Calculated properties

Compound  Space group  Case  Functional  Remark  Result
TiHfYKO6  F-43m  P = 4 GPa  DFT (r2SCAN)  -  average electron effective mass 0.54 mₑ
CuKTe  P6_3/mmc  -  strained cells' stresses (r2SCAN)  -  longitudinal elastic constant supplied to AMSET 61 GPa
wurtzite magnesium telluride  P6_3mc  (0001) biaxial strain, ε = +1.5%  DFT (r2SCAN)  -  energy relative to the unstrained structure 3.115 meV per atom; average in-plane stress (tensile positive) 0.975 GPa
Ga2Cs2As2O  C2/m  [100]–[010] shear strain: +6.75%  DFT (r2SCAN)  -  lowest zone-center optical phonon frequency (negative if imaginary) 48.27 cm⁻¹
TcCs2IBr5  I4mm  -  hybrid DFT (HSE06)  -  calculated direct band gap 2.37 eV
Sn4S5  I4/m  (110) biaxial strain, ε = +2.4%  hybrid DFT (HSE06)  -  calculated E_gap 0.0 eV
MnAg4Cl6F  F-43m  -  r2SCAN+U+rVV10  -  EFG V_zz (Ag) 2.62 ×10²¹ V/m²; EFG asymmetry (Ag) 0.00; EFG V_zz (Mn) 0.00 ×10²¹ V/m²; EFG V_zz (Cl) -13.1 ×10²¹ V/m²; EFG asymmetry (Cl) 0.80; size of the Cl NMR quadrupolar coupling C_Q 25.9 MHz
Sn4Sb2TeSe  Fmm2  -  r2SCAN+rVV10  -  mean atoms-in-molecules (AIM) charge on Sn 0.57 e; mean atoms-in-molecules (AIM) charge on Sb -0.38 e; mean atoms-in-molecules (AIM) charge on Te -0.64 e; mean atoms-in-molecules (AIM) charge on Se -0.87 e
Al2Nb5Sb  I4/mcm  -  DFT (r2SCAN)  -  mean atoms-in-molecules (AIM) charge on Nb 0.36 e; mean atoms-in-molecules (AIM) charge on Al -0.27 e; mean atoms-in-molecules (AIM) charge on Sb -1.27 e
In2Pd8S  P4/mmm  -  DFT (r2SCAN)  -  average atomic basin volume of palladium from Bader analysis 16.4 Å^3; average atomic basin volume of indium from Bader analysis 14.6 Å^3; average atomic basin volume of sulfur from Bader analysis 14.0 Å^3
K3AlF6  I4/mmm  -  DFT (r2SCAN)  -  mean atomic volume 17 Å³/atom
InMgCsAs2  C2/m  -  vdW-DF-cx  doubtful: it includes the strain energy of another functional's geometry  E_f -0.5 eV per atom
BeLi2GeTe4  I-4  -  r2SCAN+rVV10  -  total magnetic moment per atom 0.0 μB/atom
Mg2LaBa  Pmm2  -  DFT (r2SCAN)  -  lightness (L*) 80; CIELAB a* 1; b* 7; chroma (C*_ab) 7
Y3Bi5O12  I-43m  -  DFT (r2SCAN)  -  powder SHG coefficient 3.23 pm/V; max. d_SHG (all polarizations parallel) 4.41 pm/V; optical index n 2.205; Miller's delta 0.056 pm/V
Ba3Sb2S7  C2/c  Ba monovacancy, at (0.13, 0.26, 0.44), Wyckoff 8f, defect E_form minimized over allowed chemical potentials  r2SCAN+rVV10 with HSE06 band edges  further charges may be stable  defect formation energy ΔH_D,q (q = +3, E_F = E_V) 0.47 eV; defect formation energy ΔH_D,q (q = 0, E_F = E_V) 1.92 eV; defect formation energy ΔH_D,q (q = -1, E_F = E_V) 3.18 eV; defect formation energy ΔH_D,q (q = -2, E_F = E_V) 4.26 eV
PdCa2KSbO6  C2/c  -  hybrid DFT (HSE06)  -  calculated direct band gap 3.74 eV
VRbOF3  Pbam  -  r2SCAN+U  -  average atomic basin volume of rubidium from Bader analysis 26.1 Å^3; average atomic basin volume of vanadium from Bader analysis 7.2 Å^3; average atomic basin volume of oxygen from Bader analysis 18.6 Å^3; average atomic basin volume of fluorine from Bader analysis 14.4 Å^3
Cd3PbSSe3  P3m1  -  hybrid DFT (HSE06)  -  E_f -0.6 eV per atom
amorphous Hf0.9Sc0.1O1.95/Si heterojunction  -  -  dielectric-dependent PBE0  a learned potential made the glass; this method failed its lab check  calculated insulator band gap 6.061 eV
SrCa2Cu2Si2  R-3m  -  DFT (r2SCAN)  -  ε_2 at 3 eV excluding the intraband (Drude) term 7.6; ε_2 at 5 eV excluding the intraband (Drude) term 5.3
La4SeBr5  C2/m  -  r2SCAN+rVV10  -  R at λ = 450 nm 24 %; R at λ = 550 nm 25 %; R at λ = 633 nm 41 %; R at λ = 650 nm 43 %
Fe2LaAs2  I4/mmm  -  DFT (r2SCAN)  -  bulk modulus B 88 GPa
TiSrGeO5  P2_1/c  -  DFT (r2SCAN)  -  root mean square displacement (RMSD) of Ge along the crystallographic a axis at 298 K 0.062 angstrom; root mean square displacement (RMSD) of Ge along the crystallographic b axis at 298 K 0.061 angstrom; 298 K rms displacement ⟨u_c²⟩^(1/2) of germanium atoms 0.069 angstrom; root mean square displacement (RMSD) of O along the crystallographic a axis at 298 K 0.089 angstrom; root mean square displacement (RMSD) of O along the crystallographic b axis at 298 K 0.080 angstrom; 298 K rms displacement ⟨u_c²⟩^(1/2) of oxygen atoms 0.092 angstrom